| formula | space group | functional | remark | result |
|---|---|---|---|---|
| CoMoF6 | #148 | PBEsol | not the ground state | c44 31.62 GPa; maximum site-projected spin moment 2.442 Bohr magnetons; VRH Poisson's ratio 0.210; longitudinal sound velocity v_l (polycrystalline) 3.595 km/s; v_t (polycrystal) 2.178 km/s; Debye temperature from elastic wave velocities 298.8 K |
| Mn4Ni5 | #139 | PET-OMat-S (machine-learned potential) | not the ground state | c44 122.5 GPa; VRH Poisson's ratio 0.231; longitudinal sound velocity v_l (polycrystalline) 5.219 km/s; v_t (polycrystal) 3.089 km/s; Debye temperature from elastic wave velocities 454.7 K |
| ScNi2Si | #194 | PET-OMat-S (machine-learned potential) | - | c44 58.70 GPa; VRH Poisson's ratio 0.295; longitudinal sound velocity v_l (polycrystalline) 6.281 km/s; v_t (polycrystal) 3.387 km/s; Debye temperature from elastic wave velocities 469.0 K |
| Mg2Sc2Cu3 | R-3m | PET-MAD-S 1.6 (machine-learned potential) | - | c44 30.41 GPa; VRH Poisson's ratio 0.292; longitudinal sound velocity v_l (polycrystalline) 4.796 km/s; v_t (polycrystal) 2.600 km/s; Debye temperature from elastic wave velocities 330.0 K |
| MnAu9Cu2 | P4/mmm | PET-OMat-S (machine-learned potential) | - | c44 31.17 GPa; VRH Poisson's ratio 0.422; longitudinal sound velocity v_l (polycrystalline) 3.162 km/s; v_t (polycrystal) 1.159 km/s; Debye temperature from elastic wave velocities 153.1 K |
| CsAuS2 | #127 | HSE06 | - | c44 8.73 GPa; VRH Poisson's ratio 0.282; longitudinal sound velocity v_l (polycrystalline) 2.700 km/s; v_t (polycrystal) 1.488 km/s; Debye temperature from elastic wave velocities 158.9 K |
| V2Re | #164 | PET-MAD-S 1.6 (machine-learned potential) | - | c44 84.32 GPa; VRH Poisson's ratio 0.318; longitudinal sound velocity v_l (polycrystalline) 5.010 km/s; v_t (polycrystal) 2.587 km/s; Debye temperature from elastic wave velocities 360.2 K |
| MnRu2PtNi4 | #123 | SevenNet-0 (machine-learned potential) | - | c44 91.64 GPa; VRH Poisson's ratio 0.350; longitudinal sound velocity v_l (polycrystalline) 5.105 km/s; v_t (polycrystal) 2.454 km/s; Debye temperature from elastic wave velocities 356.1 K |
| CaInN | #129 | PET-OMAD-S (machine-learned potential) | - | c44 55.09 GPa; VRH Poisson's ratio 0.236; longitudinal sound velocity v_l (polycrystalline) 5.206 km/s; v_t (polycrystal) 3.062 km/s; Debye temperature from elastic wave velocities 385.9 K |